Computed values

When a BaCo2Ge2(100) slab in No. 139 (film thickness 4.0 Å) is calculated with DFT (PBEsol) (remark: doubtful), the magnetic moment per atom is 0.15 μB per atom.

We ran r2SCAN+rVV10 on LiHgNpCl6 in P312 and found that its magnetic moment per atom is 0.00 μB per atom.

When KCu(HSeO3)2Br in No. 13 is calculated with DFT (r2SCAN), the magnetic moment per atom is 0.00 μB per atom.

When a (11-20)-cut slab of potassium hexafluoroiridate(V) (thickness t ≈ 8 Å (ordered-cell indices)) is calculated with hybrid DFT (HSE06), the magnetic moment per atom is 0.25 μB per atom.

We ran DFT (r2SCAN) on Zr6MnSi2 in P-62m and found that its magnetic moment per atom is 0.24 μB per atom.

When Ti3NbMoSi3 in No. 99 (same cell size and shape as Ti3NbMoAl3) is calculated with hybrid DFT (HSE06), the magnetic moment per atom is 0.21 μB per atom.

We ran r2SCAN+rVV10 on Pt7Au3Se20 in No. 10 and found that its magnetic moment per atom is 0.00 μB per atom.

When Pb4SnSe5 in No. 87 is calculated with r2SCAN+rVV10, the magnetic moment per atom is 0.00 μB per atom.

We ran DFT (r2SCAN) on Cr6C3N in No. 12 and found that its magnetic moment per atom is 0.00 μB per atom.

We ran DFT (r2SCAN) on Eu2Pd2Ag in No. 15 and found that its magnetic moment per atom is 2.84 μB per atom.

When Li2PuMo2O10 in P-1 is calculated with DFT (r2SCAN), the magnetic moment per atom is 0.13 μB per atom.

We ran DFT (r2SCAN) on USbN in No. 129 and found that its magnetic moment per atom is 0.00 μB per atom.

We ran r2SCAN+rVV10+SOC on Pb2MnI6 in No. 162 and found that its magnetic moment per atom is 0.56 μB per atom.

When Zr6VIr5 in Cmmm is calculated with DFT (r2SCAN), the magnetic moment per atom is 0.00 μB per atom.

When CsErSe2 in R-3m is calculated with hybrid DFT (HSE06), the magnetic moment per atom is 0.75 μB per atom.

When BaSe2S in No. 35 is calculated with r2SCAN+rVV10, the magnetic moment per atom is 0.00 μB per atom.